Simulation summary

Task: estimate the DFT-PBEsol result for NaAgHgGeSSe3 in P1 (+1% biaxial strain in the (010) plane).
Answer: lowest optical phonon at the zone centre (negative if imaginary) 25.27 cm⁻¹

Task: estimate the DFT-r2SCAN result for K2Tl2IrO6 in C2/m.
Answer: net moment 0.1 μB/atom

Q: What does DFT-HSE06 give for an O antisite on the N site in CdCON2H4Cl2 in P-1, triclinic (Wyckoff 2i, at 0.23 0.84 0.42 in direct coordinates)?
A: The transition level above valence band (+1/-1) is 4.20 eV and the transition level below conduction band (+1/-1) is 1.05 eV.

Task: estimate the DFT-r2SCAN result for ZrNiBN in P4/nmm.
Answer: field gradient Vzz (Zr) -8.32 ×10²¹ V/m², field gradient's asymmetry (Zr) 0.00, quadrupole coupling size (Zr) 35.4 MHz, highest NQR line (Zr) 10.6 MHz, field gradient Vzz (Ni) -1.45 ×10²¹ V/m² and field gradient's asymmetry (Ni) 0.00

Q: What does DFT-r2SCAN give for the Mn-Pt-Zn-Ga compound MnPtZnGa in I-4m2, tetragonal?
A: The reflectance (450 nm) is 62 %, the reflectance (550 nm) is 54 %, the reflectance (633 nm) is 53 % and the reflectance (650 nm) is 53 %.

Q: What does r²SCAN+rVV10 give for Cs3GeSe3 in C2/c?
A: The band centre from the valence band top (filled shells, Se 4p) is -1.24 eV.

Q: What does r²SCAN+rVV10 give for C13H9Cl2N5 in P-1, triclinic?
A: The energy of formation is 0.0 eV/atom.

Q: What does DFT-r2SCAN give for CoRu2Sb (cobalt ruthenium antimonide) in Fm-3m, cubic?
A: The elastic constant C12 is 175.3 GPa, the elastic constant C44 is 112.9 GPa, the largest spin moment on one atom is 1.963 μB, the Poisson's ratio (Hill average) is 0.313, the longitudinal speed of sound in a polycrystal is 5.682 km/s and the transverse speed of sound in a polycrystal is 2.964 km/s.

Q: What does DFT-r2SCAN give for the Ba-Pt-Au compound Ba12Pt2Au5 in C2/m, monoclinic?
A: The net moment is 0.0 μB/atom.

Task: estimate the DFT-r2SCAN result for the Ta-Pd-In compound TaPd9In2 in P4/mmm, tetragonal.
Answer: permittivity at 633 nm (ε1) -2.8 and permittivity at 633 nm (ε2) 41

Task: estimate the DFT-r2SCAN result for LuCd2 in P6/mmm.
Answer: electrons per atom (filled shells, Lu 5d) 2.7, band centre from the Fermi level (filled shells, Lu 5d) -1.93 eV, electrons per atom (filled shells, Lu 4f) 14, band centre from the Fermi level (filled shells, Lu 4f) -5.61 eV, electrons per atom (filled shells, Cd 4d) 9.9 and band centre from the Fermi level (filled shells, Cd 4d) -9.13 eV

Task: estimate the r²SCAN with hybrid band edges result for amorphous Zr0.8Nb0.2O2.1 on GaN (remark: a learned potential made the glass).
Answer: hole barrier 0.998 eV

Task: estimate the DFT-r2SCAN result for La3WO6(BO3) in P63.
Answer: rms displacement at 298 K (La, c) 0.078 Å, rms displacement at 298 K (La, perpendicular to c) 0.076 Å, rms displacement at 298 K (W, c) 0.067 Å, rms displacement at 298 K (W, perpendicular to c) 0.065 Å, rms displacement at 298 K (B, c) 0.083 Å and rms displacement at 298 K (B, perpendicular to c) 0.080 Å

Q: What does r²SCAN+U+rVV10 give for Rb2MgMnCl6 in R-3m?
A: The energy of formation is -2.1 eV/atom.

Task: estimate the DFT-r2SCAN result for Ba2CuAu2 in C2/m.
Answer: states at the Fermi level per eV per atom of its element (Ba 5d) 0.79, states at the Fermi level per eV per atom of its element (Cu 3d) 0.064 and states at the Fermi level per eV per atom of its element (Au 5d) 0.044

Q: What does DFT (LDA) give for AsGeW in C2/m, monoclinic?
A: The shear modulus is 116 GPa and the Young's modulus is 284 GPa.

Task: estimate the r²SCAN+U result for La4Mn5Si4O22 in C2/m.
Answer: mean electron mass 12.00 m_e

Task: estimate the r²SCAN shifted to the HSE06 gap result for CsPu3F9 (cesium plutonium fluoride) in Amm2, orthorhombic.
Answer: refractive index at long wavelengths 1.74, electronic permittivity 3.03, birefringence at long wavelengths 0.203, birefringence at 589 nm 1.182, onset of direct absorption at 1 per μm 1.70 eV and computed onset above band gap 0.54 eV

Task: estimate the r²SCAN + spin-orbit coupling result for PdAu2F6 (palladium gold fluoride) in P-1, triclinic (remark: The undoped crystal's own electrons and holes change the coefficient by 10 μV/K or more up to 10²⁰ per cm³ at 600 K and up to 10²¹ at 900 K, and the second set's often at heavier doping and lower temperature too. Those values, of which some even have their sign reversed, hang on the gap, and on giving electrons and holes the same relaxation time. r2SCAN usually makes a gap too narrow. HSE06 gives these bands a gap of 1.90 eV; The holes are so heavy that they may hop rather than move in bands, which the calculation assumes).
Answer: undoped conductivity over relaxation time (300 K) 0.00034 ×10¹⁸ per Ω m s, undoped conductivity over relaxation time (600 K) 0.13 ×10¹⁸ per Ω m s and undoped conductivity over relaxation time (900 K) 1.0 ×10¹⁸ per Ω m s

Task: estimate the DFT-r2SCAN result for MgGa2GeN4 in I-42m.
Answer: shear modulus 101 GPa and Young's modulus 254 GPa

Task: estimate the r²SCAN + spin-orbit coupling result for 4H-tin diselenide in P63mc, hexagonal (remark: The undoped crystal's own electrons and holes change the coefficient by 10 μV/K or more up to 10¹⁸ per cm³ at 600 K and up to 10¹⁹ at 900 K, and the second set's often at heavier doping and lower temperature too. Those values, of which some even have their sign reversed, hang on the gap, and on giving electrons and holes the same relaxation time. r2SCAN usually makes a gap too narrow. HSE06 gives these bands a gap of 1.03 eV).
Answer: undoped Seebeck coefficient with scattering by density of states (600 K) -605 μV/K and undoped Seebeck coefficient with scattering by density of states (900 K) -416 μV/K

Q: What does DFT-r2SCAN give for TaSbO5 in C2/c (at 300 K)?
A: The median speed (heat carriers along the best direction) is 4.8 km/s and the median lifetime (heat carriers along the best direction) is 3.0 ps.

Task: estimate the r²SCAN+rVV10 result for CZTS(001) [I-4] covered by carbon(100) [Fd-3m].
Answer: shortest distance across 1.78 Å

Q: What does r²SCAN+rVV10 give for Pr3Au3Sb4 (praseodymium gold antimonide) in I-43d, cubic?
A: The elastic constant (C11) is 141 GPa, the elastic constant (C12) is 57.4 GPa and the elastic constant (C44) is 45.8 GPa.

Q: What does DFT-HSE06 give for Y incorporated on the Al sublattice paired with Ge incorporated on the Al sublattice in aluminum nitride (AlN) (remark: the host may rearrange around Ge_Al–Y_Al(-1))?
A: The transition level above valence band (+1/-1) is 4.60 eV and the transition level below conduction band (+1/-1) is 1.00 eV.

Q: What does DFT-r2SCAN give for Mg3TiO2(BO3)2 in P21/m?
A: The volume is 10 Å³/atom.

Q: What does DFT-r2SCAN give for CaCu2GaAl in P4/nmm?
A: The resistivity times mean free path along worst axis is 18.2 ×10⁻¹⁶ Ω m².

Task: estimate the DFT-r2SCAN result for PbCrPa2O8 (lead chromium protactinium oxide) in Cmmm, orthorhombic.
Answer: bulk over shear modulus 2.66, longitudinal sound speed 5.28 km/s, transverse sound speed 2.64 km/s, mean sound speed 2.96 km/s, Debye temperature 365 K and minimum lattice thermal conductivity 1.0 W/(m K)

Q: What does DFT-r2SCAN give for Pb4SSe2Te in I-42m, tetragonal?
A: The volume is 41 Å³/atom.

Q: What does r²SCAN+rVV10 give for GeI2La2 in R-3m, rhombohedral?
A: The computed least direct gap is 0.59 eV and the computed band gap with spin-orbit coupling is 0.51 eV.

Q: What does DFT-r2SCAN give for the Ba-Zn-Sn compound Ba2ZnSn2 in C2/m, monoclinic?
A: The shear modulus is 23.1 GPa, the Young's modulus is 56.6 GPa, the Poisson ratio is 0.22, the density is 5.76 g/cm³, the hydrostatic bulk modulus is 34.2 GPa and the universal anisotropy index is 0.26.

Task: estimate the DFT-r2SCAN result for the Nb-Fe-Ga compound Nb3Fe8Ga in P3m1, trigonal.
Answer: shear modulus 81.4 GPa, Young's modulus 209 GPa, Poisson ratio 0.28, density 8.22 g/cm³, hydrostatic bulk modulus 160 GPa and universal anisotropy index 0.15